PET-OMAD-S (machine-learned potential) predicts that Ge2PtS2Te (P3m1) has a conventional cell volume of 115.9 Å³ and a number of formula units Z of 1.

PET-MAD-S 1.6 (machine-learned potential) gives Hf3Rh3SiGe2 (P-6) a volume of the unit cell (9 atoms) of 144.5 Å³ and a volume per atom of 16.06 Å³.

DFT (r2SCAN) predicts that MgCu5Al7 (Imm2) has a conventional cell volume of 372.3 Å³ and a number of formula units Z of 2.

WC predicts that BaSrZn2SiAl (P3m1) has a unit cell volume (Z = 1) of 154.0 Å³.